Interstitial F in triclinic Ni13Pt2 in P-1 was studied in r²SCAN, where its volume that one added F atom takes up equals 6.6 Å³ and its change of the cell's net moment with one F atom added equals 0.69 μB.